First-principles data

Lu(10-10) [P63/mmc] grown on ZrOS(100) [P213] was studied in r2SCAN+rVV10, where its minimum atom–atom distance between film and substrate equals 2.09 Å and its interface dipole equals 1.05 eV. I41md NbAs(001) on Pnma NiSi(001) was studied in r2SCAN+rVV10, where its minimum atom–atom distance between film and substrate equals 2.44 Å. Within r2SCAN+rVV10, FeNi3(100) [Pm-3m] grown on KAlF4(001) [P4/mbm] is found to have a minimum atom–atom distance between film and substrate of 3.45 Å and an interface dipole of 0.551 eV. Within r2SCAN+rVV10, CdSe(100) [F-43m] grown on InGaAs2(001) [P-4m2] [zincblende (100)], coincidence cell 4 is found to have a d_min across the interface of 2.57 Å.